Crystal  Symmetry  Method  Energy above hull [meV/atom]  Cohesive energy [eV/atom]  States at Fermi level [per eV per atom]  Unenhanced Sommerfeld coefficient [mJ/(mol K²)]  Density [g/cm³]  Formation energy with spin-orbit coupling [eV/atom]
TaFeNiAl  F-43m  DFT (r2SCAN)  28  5.58  0.20  1.88  10.17  -0.368